First-principles data

At the vdW-DF3-opt2 level, a (100)-oriented Ag3La4Sn surface (space group I4/mmm) (d_slab = 13.5 Å) shows a calculated energy band gap of 0.00 eV.

At the PBEsol0 level, lead telluride (PbTe) (space group P6_3/mmc) (uniaxial strain ∥ [11-20]: +0.8%) shows a calculated energy band gap of 0.88 eV. When unstrained PbTe (phase not stated) is measured, the band gap is 0.31 eV (300 K, at L point).